Calculated properties

1. rubidium tellurite (space group P321), +1.5% biaxial strain in the (0001) plane: PET-OMAD-S (machine-learned potential) (remark: without LO-TO splitting) top zone-centre optical mode 728 cm^-1
2. MgZn2O3 (space group Cc): DFT (r2SCAN) bulk elastic modulus 141 GPa
3. LaTa4O12 (space group Im-3m): DFT (r2SCAN) volume-specific absorption cross-section σ_abs/V of a small sphere in H₂O (400–700 nm) 0.55 μm²/μm³, volume-specific absorption cross-section σ_abs/V of a small sphere in H₂O (700–1350 nm) 2.1 μm²/μm³
4. ZrZnGa (space group P-6m2): DFT (r2SCAN) interband part of Im ε(ω) at a photon energy of 3 eV 15, interband part of Im ε(ω) at a photon energy of 5 eV 13